Formula  Space group  Theory  Formation energy [eV/atom]
GaIrSr2  R3m  r2SCAN+SOC  -0.5
Cu2GaPd3  Cmmm  r2SCAN  -0.4
GaMoNb14  P4/mmm  r2SCAN  -0.1
Au2V  Immm  r2SCAN  -0.2